Computed values

r2SCAN run on Ni3Co3Ru2Ta2Ti2 [No. 160], superlattice period 1 + 1 finished: density = 10.77 g/cm³, mean distance to the nearest neighbour = 2.501 Å, lattice constant a = 4.722 Å, lattice constant c = 24.26 Å, mean distance from Co to its 6 nearest neighbours = 2.383 Å, mean distance from Ni to its 6 nearest neighbours = 2.390 Å
r²SCAN+rVV10 shifted to the HSE06 gap run on ordered Mg0.8Zn0.2Se [No. 160] finished: refractive index at 589 nm (across c) = 2.26, refractive index at 589 nm (along c) = 2.23